DFT results

Q: What does MACE-MPA-0 (machine-learned potential) give for Ir₃Co₁₃ in Cmm2?
A: The unit cell volume (32 atoms) is 374.0 Å³.

Q: What does r2SCAN give for bcc chromium?
A: The cell volume V (2 atoms) is 25.98 Å³.